Computed values

r2SCAN+U predicts that Ba2Fe(BO3)2 (P-1) (at 300 K) has an a-axis lattice thermal conductivity of a single 100 nm grain of 2.3 W/m·K, a κ_L ∥ b (within one 100 nm grain) of 2.1 W/m·K and a single-grain lattice thermal conductivity κ_l (c axis, 100 nm grain) of 1.4 W/m·K.

r²SCAN predicts that MgHf3Zn4 (Pmmm) has a Hf 5d contribution to N(E_F) in states per eV per Hf atom of 1.09 and a Zn 3d contribution to N(E_F) in states per eV per Zn atom of 0.017.

r2SCAN+U predicts that CaCo3(CO3)4 (P1) (remark: without LO-TO splitting) has a highest optical phonon frequency at Γ of 1491 cm⁻¹.

r2SCAN+rVV10 shifted to the HSE06 gap gives Li2GeBr4 (Fdd2) a RI (long-wavelength limit) of 2.13, an ε_∞ of 4.53, a refractive index at a wavelength of 589 nm of 2.24, a zero-frequency electronic birefringence Δn(0) of 0.084, a birefringence at 589 nm of 0.113 and an Abbe number V_d of 13.